Q: What does r2SCAN meta-GGA give for monoclinic Zr2P2O [C2/m]?
A: The average P-site bond length (first coordination sphere) is 2.656 angstrom.